Simulation summary

Task: estimate the GFN1-xTB (tight binding) result for rhombohedral Ge3Si5 [R3m].
Answer: conventional cell volume (hexagonal axes) 547.7 Å³ and number of formula units Z 3